Calculated properties

At the PET-OMat-S (machine-learned potential) level, TaNb₂Pt₃Al₆ (Cmmm, orthorhombic) shows a unit cell volume of 378.3 Å³ and a number of atoms in the cell of 24. According to r2SCAN, Ta₅Zn₁₈ (I4mm, tetragonal) has a cell volume V (46 atoms) of 687.7 Å³ and a volume per atom of 14.95 Å³. According to SevenNet-0 (machine-learned potential), Ga5P4Sb (I-4m2) has a unit cell volume of 444.2 Å³ and a number of formula units Z of 2. At the r2SCAN level, NiRhSi (Pnma, orthorhombic) shows a volume of the conventional unit cell (12 atoms) of 143.0 Å³ and a volume per atom of 11.92 Å³.